DFT results

Task: estimate the r2SCAN with HSE06 band edges result for thulium substituting for magnesium in cubic Mg₃BiN (Pm3̄m) (in the growth environment that most promotes this defect).
Answer: formation energy in the +1 charge state with the Fermi level at the valence band maximum -0.26 eV and formation energy in the 0 charge state with the Fermi level at the valence band maximum 1.00 eV

Q: What does r2SCAN + SOC give for YAsS (Pnma) (remark: The undoped crystal's own electrons and holes change the coefficient by 10 μV/K or more up to 10¹⁹ per cm³ at 300 K, up to 10¹⁹ at 600 K and up to 10²⁰ at 900 K, and the second set's often at heavier doping and lower temperature too. Those values, of which some even have their sign reversed, hang on the gap, and on giving electrons and holes the same relaxation time. r2SCAN usually makes a gap too narrow)?
A: The intrinsic c-axis conductivity normalised by the relaxation time τ at 300 K is 1.8 ×10¹⁸ per Ω m s, the intrinsic c-axis conductivity normalised by the relaxation time τ at 600 K is 6.6 ×10¹⁸ per Ω m s and the intrinsic c-axis conductivity normalised by the relaxation time τ at 900 K is 12 ×10¹⁸ per Ω m s.

Task: estimate the DFT (r2SCAN) result for orthorhombic AgCrSnSe₂S₂ (Imm2).
Answer: rms vibrational amplitude of Ag in the a direction at 298 K 0.140 Å, √⟨u_b²⟩ of Ag at 298 K 0.118 Å, root-mean-square displacement of silver along the c axis at 298 K 0.129 Å, rms vibrational amplitude of Cr in the a direction at 298 K 0.085 Å, √⟨u_b²⟩ of Cr at 298 K 0.087 Å and root-mean-square displacement of chromium along the c axis at 298 K 0.086 Å

Q: What does DFT (r2SCAN) give for monoclinic FeCoSi₂ (Cm)?
A: The main component Vzz of the EFG tensor at Fe is -4.18 ×10²¹ V/m², the asymmetry parameter η of the Fe EFG tensor is 0.11, the main component Vzz of the EFG tensor at Co is -3.76 ×10²¹ V/m², the asymmetry parameter η of the Co EFG tensor is 0.81, the size of the Co NMR quadrupolar coupling CQ is 38.2 MHz and the highest NQR transition frequency for Co is 7.60 MHz.

Experimentally, Si (diamond, Fd-3m) has a band gap of 1.14 eV.
Q: What does B1WC give for Si (P43212)?
A: The calculated band gap is 1.86 eV.

Q: What does SevenNet-0 (machine-learned potential) give for monoclinic CaMgAsO₄F (C2/c)?
A: The ΔEf is -2.51 eV per atom.

Q: What does r2SCAN+rVV10 give for orthorhombic AgNpSbS₄ (Imma)?
A: The dNN(Ag–S) is 2.56 Å, the dNN(Np–S) is 2.68 Å and the dNN(Sb–S) is 2.74 Å.

Q: What does r2SCAN+rVV10 with HSE06 band edges give for nitrogen substituting for tellurium in monoclinic Mg₂ZnTe₃ (Cc) (Wyckoff site 4a, x = 0.38, y = 0.24, z = 0.62) (remark: further charges may be stable)?
A: The no. of unpaired e⁻ (charge 0) is 1 and the no. of unpaired e⁻ (charge -1) is 0.00.

Q: What does DFT (r2SCAN) give for tetragonal CeCoPH (P4/nmm)?
A: The interband ε2 at 3 eV is 8.8 and the interband ε2 at 5 eV is 9.2.

Q: What does DFT (r2SCAN) give for monoclinic BaSn₂F₆ (C2/c)?
A: The convex hull distance ΔE_hull is 30 meV/atom, the E_coh is 4.53 eV per atom, the volumetric mass density is 5.20 g/cc and the formation energy per atom including spin-orbit coupling is -2.991 eV per atom.

Task: estimate the hybrid DFT (HSE06) result for a randomly mixed alloy of MgSe₀.₃₇₈Te₀.₆₂₂ (F4̄3m).
Answer: calculated band gap 3.09 eV

Q: What does DFT (r2SCAN) give for tetragonal Ca₂MgGeN (P4/mmm)?
A: The ρλ along the worst axis is 45.3 ×10⁻¹⁶ Ω m².